Calculated properties

compound & space group & system & method & remark & result \\
\hline
LiCa2InGe2 & Pnma & (001) surface, ending in LiCaGe over In & r²SCAN & - & mean in-plane tensile surface stress 0.0 N/m \\
AlTiW2O8 & #2 & (010) surface plane, terminated by 2 O over AlTiO2 & r2SCAN+U & - & averaged surface energy E_surf 1.28 J/m^2; occupied surface-state level above the bulk VBM 0.75 eV; tensile surface stress averaged over both faces and all in-plane directions 1.0 N/m \\
Ti2Te & #194 & - & PBEsol & - & minimum optical phonon frequency ω_min at the Γ point (imaginary modes negative) 74.79 cm^-1 \\
Tm5(BO3)2F9 & #15 & - & r²SCAN & - & m*_DOS (electrons) 0.90 m0; effective DOS N_c (T = 300 K) 2.1e+19 per cm³; E_CB2 − E_CB1 0.43 eV; effective mass of a hole (m*_h) 6.6 m0; density of states effective mass of holes 12 m0; 300 K effective density of valence-band states N_V 1e+21 per cm³ \\
niobium oxide dichloride (NbOCl2) & #12 & - & HSE06 & - & calculated bandgap in the monolayer limit 1.72 eV \\
La4SeS3F4 & #42 & - & PBEsol & - & effective mass of electrons 0.38 m0 \\
Na3SmMn3O3(AsO4)3 & #176 & - & r2SCAN+U & - & occupation n_4p per As atom 1.2; VBM-referenced center of mass of the occupied As 4p partial DOS -6.06 eV; occupation n_2p per O atom 5.0; VBM-referenced center of mass of the occupied O 2p partial DOS -3.66 eV \\
C8H12FeKN8 & #15 & - & r2SCAN+rVV10 & - & m*_DOS (electrons) 10 m0; effective DOS N_c (T = 300 K) 8.1e+20 per cm³; energy of the next same-spin conduction band above the lowest conduction band 0.00 eV; energy of the opposite-spin conduction band minimum above the CBM 3.23 eV; effective mass of a hole (m*_h) 17 m0; density of states effective mass of holes 7.8 m0 \\
MgTaPt6 & #123 & - & r²SCAN & - & ε_1 at 633 nm 8.8; optical dielectric constant (imaginary part, 633 nm) 29 \\
Sr2CaP2 & Ibam & - & r2SCAN+rVV10 & - & formation energy relative to the convex hull 49 meV atom⁻¹; E_coh 3.90 eV per atom; density 3.09 g/cm^3 \\
PuTa4O11 & #182 & - & r2SCAN+U & - & ω_p 0.81 eV; square root of the mean-square Fermi velocity 1.14 ×10⁵ m/s; λ × ρ_0 96.9 ×10⁻¹⁶ Ω m²; minimum unscreened plasma frequency 0.51 eV; maximum Drude plasma frequency 1.21 eV; ρλ along the most favorable axis 48.5 ×10⁻¹⁶ Ω m² \\
LaGaSi & #12 & - & vdW-DF-cx & doubtful: it includes the strain energy of another functional's geometry & formation energy per atom -0.64 eV per atom \\
InGeO3 & #162 & - & r2SCAN with HSE06 band edges & - & p-type doping limit above the VBM 1.40 eV; n-type pinning energy below the conduction band minimum -0.86 eV \\
CsRh5Te8 & #12 & - & r2SCAN+rVV10 & - & ω_p 1.73 eV; square root of the mean-square Fermi velocity 3.03 ×10⁵ m/s; λ × ρ_0 53.4 ×10⁻¹⁶ Ω m²; minimum unscreened plasma frequency 1.04 eV; maximum Drude plasma frequency 2.16 eV; ρλ along the most favorable axis 35.2 ×10⁻¹⁶ Ω m² \\
FePdCu2 & P4mm & -2% uniaxial strain along [100] & WC & - & DOS within ~0.2 eV of E_F 0.589 states/eV per atom; Fermi-surface average of v_F 4.383 10⁵ m/s; DOS spin polarization near E_F -43.78 %; maximum site-projected spin moment 2.816 μ_B \\
Hg2SbI2 & #2 & - & HSE06+D3(BJ) & - & formation energy per atom -0.43 eV per atom \\